Calculated properties

compound & symmetry & method & remark & result \\
\hline
NaBiPb2O6 & C2/m & PBEsol & doubtful & average high-frequency dielectric constant 7.752; static refractive index n(0) averaged over directions 2.784 \\
KPdF4 & Cmcm & HSE06 & - & theoretical VBM–CBM gap 1.8 eV \\